β-Cr2N (P-31m), -2.4% uniaxial strain along [0001]; DFT-r2SCAN; ⟨ε_⊥⟩: 0.921 %
Ag1 Co4 Ti5 (No. 123), uniaxial [110] strain of +0.5%; DFT-PBEsol; ⟨ε_⊥⟩: -0.183 %
S8 Sn1 Ta1 W2 (No. 156), uniaxial [11-20] strain of +3%; r2SCAN+D3(BJ); ⟨ε_⊥⟩: -0.621 %
Nb1 O4 Sr2 (No. 139), uniaxial [110] strain of -1%; DFT-r2SCAN; ⟨ε_⊥⟩: 0.344 %
Ca4RuO6 (R-3c), -2.4% uniaxial strain along [0001]; DFT-r2SCAN; ⟨ε_⊥⟩: 0.715 %
Ga3AlP2Sb2 (P3m1), -2% uniaxial strain along [11-20]; DFT-r2SCAN; ⟨ε_⊥⟩: 0.424 %